Al₄Te₃O₃ in Cm, monoclinic | DFT-r2SCAN | mean atomic volume: 22 Å3/atom
RbLiPbS₂ in C2/m, monoclinic | DFT-HSE06 | calculated E_g (1L): 2.97 eV
KPt₂S₃ in R-3m, rhombohedral, valence-band holes | HSE06 + spin-orbit coupling | Seebeck coefficient α for a doping density of 1e+18/cm³ at 300 K: 681 uV/K | Seebeck coefficient α for a doping density of 1e+19/cm³ at 300 K: 483 uV/K | Seebeck coefficient α for a doping density of 1e+20/cm³ at 300 K: 287 uV/K | Seebeck coefficient α for a doping density of 1e+21/cm³ at 300 K: 100 uV/K
Mg₃Er in Fm-3m, cubic | DFT-PBEsol | density: 4.107 g cm⁻³ | average nearest-neighbor distance ⟨d_NN⟩: 3.159 Å | a-axis lattice constant: 7.296 Å | average distance from the Er site to its 8 nearest neighbors: 3.159 Å